With r2SCAN+rVV10, we obtain for Zr2Se3S3 [Pm, No. 6] a unit-cell volume of 179.3 Å³, a number of atoms in the cell of 8 and a volume per atom of 22.41 Å³.
Calculations on Cs12Ir3VF28 [Immm] with r2SCAN meta-GGA yield a unit cell volume (88 atoms) of 1799 Å³.
With DFT (PBE), we obtain for titanium orthosilicate (TiSiO4) [F-43m, No. 216] a conventional cell volume of 505.4 Å³ and a number of formula units Z of 4.
Calculations on HfWS4 [P-4m2] with PET-OMat-S (machine-learned potential) yield a unit cell volume of 113.6 Å³ and a number of atoms in the cell of 6.
With r2SCAN meta-GGA, we obtain for NbMo2Si3C6 [P3m1, No. 156] a volume of the conventional unit cell of 141.2 Å³ and a number of formula units Z of 1.
Calculations on simple cubic bismuth with rSCAN yield a cell volume V (1 atom) of 34.76 Å³.
With DFT-LDA, we obtain for Pt5AlGe [P4/mmm] a unit cell volume of 106.0 Å³ and a number of atoms in the cell of 7.
Calculations on Mn5Al8 [I-43m, No. 217] with r2SCAN meta-GGA yield a cell volume V (52 atoms) of 738.4 Å³.
With DFT (PBEsol), we obtain for MgYFe4 [F-43m, No. 216] a unit cell volume of 338.6 Å³ and a number of atoms in the cell of 24.
With r2SCAN meta-GGA, we obtain for Ba2SrAu3In9 [Fmm2, No. 42] a conventional cell volume of 1644 Å³, a number of atoms in the cell of 60 and a volume per atom of 27.40 Å³.
Calculations on Ca2Ti2SnO8 [C2/m, No. 12] with DFT (PBEsol) yield a unit cell volume (26 atoms) of 332.2 Å³ and a volume per atom of 12.78 Å³.
With r2SCAN+rVV10, we obtain for PdIr3Se8 [C2/m] a unit-cell volume of 477.1 Å³ and a number of atoms in the cell of 24.
With PET-OMAD-S (machine-learned potential), we obtain for PdAl2 [Fm-3m, No. 225] a unit cell volume of 204.3 Å³ and a number of atoms in the cell of 12.
With rev-vdW-DF2, we obtain for Ga5Al3Se5S3 [P3m1, No. 156] a conventional cell volume of 380.1 Å³, a number of atoms in the cell of 16 and a volume per atom of 23.76 Å³.
Calculations on In2GaAlSb4 [Fmm2, No. 42] with vdW-DF yield a unit cell volume (64 atoms) of 2260 Å³.
With r2SCAN meta-GGA, we obtain for YCuOSe [P4/nmm, No. 129] a volume of the conventional unit cell of 131.1 Å³ and a number of atoms in the cell of 8.
Calculations on PdRu3SiGe3 [Pm, No. 6] with DFT (PBEsol) yield a cell volume V (Z = 1) of 115.7 Å³.
Calculations on Zr2TiS3H3I3 [Cm] with MACE-MPA-0+D3(BJ) (machine-learned potential) yield a volume of the conventional unit cell of 458.6 Å³, a number of formula units Z of 2 and a volume per atom of 19.11 Å³.
With r2SCAN meta-GGA, we obtain for PbP2O6 [P2_1/c, No. 14] a unit cell volume (Z = 8) of 1023 Å³.
Calculations on Ca4MgIn3 [R-3m, No. 166] with HSE12s+SOC yield a unit cell volume (hexagonal axes) of 703.9 Å³ and a number of atoms in the cell of 24.
With DFT (PBE), we obtain for MgCNi3 [Pm-3m, No. 221] a unit cell volume (5 atoms) of 55.69 Å³.
With PET-OMAD-S (machine-learned potential), we obtain for CdHgSTe [Pmm2, No. 25] a unit cell volume (4 atoms) of 118.0 Å³.
With MACE-MPA-0 (machine-learned potential), we obtain for SrCaHf2O6 [I-42m, No. 121] a unit cell volume (20 atoms) of 270.8 Å³ and a volume per atom of 13.54 Å³.
With HSE06 hybrid DFT, we obtain for Ba4SbICl4 [Cm, No. 8] a cell volume V of 781.7 Å³, a number of atoms in the cell of 20 and a volume per atom of 39.09 Å³.
Calculations on Cs2KOI [P4/mmm, No. 123] with vdW-DF3-opt1 yield a unit-cell volume of 176.6 Å³ and a number of formula units Z of 1.
Calculations on YScGaN3 [P3m1, No. 156] with DFT (PBE) yield a volume of the conventional unit cell (6 atoms) of 71.93 Å³ and a volume per atom of 11.99 Å³.
Calculations on BaAgCu [P-6m2] with DFT (PBEsol) yield a volume of the conventional unit cell (3 atoms) of 77.79 Å³.
Calculations on VCo3Ga4 [P4/mmm, No. 123] with HISS yield a unit cell volume of 94.35 Å³, a number of formula units Z of 1 and a volume per atom of 11.79 Å³.
Calculations on ScSiTe3 [R-3, No. 148] with HSE06+D3 yield a volume of the conventional unit cell (hexagonal axes, 30 atoms) of 846.9 Å³.
With r2SCAN meta-GGA, we obtain for chalcopyrite silver aluminum sulfide a conventional cell volume (Z = 4) of 339.7 Å³.
With r2SCAN meta-GGA, we obtain for Cd3Zn3Te3SSe2 [Cm, No. 8] a volume of the unit cell (24 atoms) of 669.3 Å³.
With optB88-vdW, we obtain for CdCoSe2 [P-4m2, No. 115] (remark: not the ground state) a cell volume V of 96.66 Å³ and a number of formula units Z of 1.